Computed values

r2SCAN run on Re3As7 (space group Im-3m) finished: magnetic moment = 0.00 μB per formula unit
r2SCAN+rVV10 run on monoclinic MgCdZnS₃ (space group Cc, monoclinic) finished: magnetic moment = 0.00 μB per formula unit
r2SCAN run on CsBiF6 (space group F-43m) finished: magnetic moment = 0.00 μB per formula unit
r2SCAN+rVV10 run on RuVO5 (space group Pmm2) finished: magnetic moment = 0.00 μB per formula unit
r2SCAN run on orthorhombic KOsSbO₆ (space group Imma, orthorhombic) (remark: the magnetic order is undecided) finished: magnetic moment = 0.00 μB per formula unit
AM05 run on cubic Sr2NiWO6 (space group Fm-3m) (remark: other calculations of this phase find no net moment) finished: magnetic moment = 2.0 μB per formula unit
r2SCAN+rVV10 run on monoclinic Li₂Pt₂S₅ (space group C2/m, monoclinic) finished: magnetic moment = 0.00 μB per formula unit
r2SCAN run on tetragonal K₃NiH₄Br (space group P4/nmm, tetragonal) finished: magnetic moment = 0.00 μB per formula unit
PBE+U run on tetragonal Pb₂NiAsO₆ (space group I4/mmm, tetragonal) finished: magnetic moment = 0.00 μB per formula unit
r2SCAN run on rhombohedral KLaTe₂ (space group R3̄m, rhombohedral) finished: magnetic moment = 0.00 μB per formula unit
LDA run on tetragonal Ti₂FeCo (space group P4/mmm, tetragonal) finished: magnetic moment = 0.00 μB per formula unit
PBEsol+SOC run on orthorhombic In₃TiAl₂Sb₆ (space group Pmm2, orthorhombic) (remark: another spin order may be lower) finished: magnetic moment = 1.0 μB per formula unit
r2SCAN run on ScTiAs (space group P4/nmm) (remark: the magnetic order is undecided) finished: magnetic moment = 0.00 μB per formula unit
r2SCAN run on monoclinic AgV₄O₁₀ (space group Cm, monoclinic) (remark: the magnetic order is undecided) finished: magnetic moment = 1.00 μB per formula unit
r2SCAN run on monoclinic SrFe₂O₄ (space group C2/m, monoclinic) finished: magnetic moment = 0.00 μB per formula unit
HSE06 run on hexagonal ErInO₃ (space group P6₃cm, hexagonal) (remark: 4f moments left out) finished: magnetic moment = 0.00 μB per formula unit
HSE06 run on RbCuInF6 (space group P-31c) (remark: another spin order may be lower) finished: magnetic moment = 1.00 μB per formula unit
r2SCAN run on Sc2Zr3N4 (space group C2/m) finished: magnetic moment = 0.00 μB per formula unit
r2SCAN run on tetragonal PmCu₂BS₄ (space group I4̄2m, tetragonal) (remark: 4f moments left out) finished: magnetic moment = 0.00 μB per formula unit
r2SCAN run on monoclinic YWO₄Br (space group C2/m, monoclinic) finished: magnetic moment = 0.00 μB per formula unit
r2SCAN+rVV10 run on monoclinic PtNi₂ (space group C2/m, monoclinic) finished: magnetic moment = 2.05 μB per formula unit
r2SCAN+rVV10 run on perovskite BaZrS3 (space group Pnma) finished: magnetic moment = 0.00 μB per formula unit
HSE12s run on Fe2BC3 (space group Fmm2) (remark: doubtful: it relaxed to a cell whose proportions differ from the given one's by over 8%; another spin order may be lower) finished: magnetic moment = 6.73 μB per formula unit
r2SCAN+U run on monoclinic KCuCo₃O₈ (space group C2/m, monoclinic) (remark: the magnetic order is undecided) finished: magnetic moment = 1.00 μB per formula unit